Computed values

When Ca₂Pd₃Ge [R3̄m, #166] is calculated with SCAN+rVV10, the conventional cell volume (hexagonal axes) is 328.6 Å³ and the number of atoms in the cell is 18. When WAs₂ [Cmc2₁, #36] is calculated with PET-MAD-S 1.6 (machine-learned potential), the conventional cell volume is 206.5 Å³ and the number of formula units Z is 4.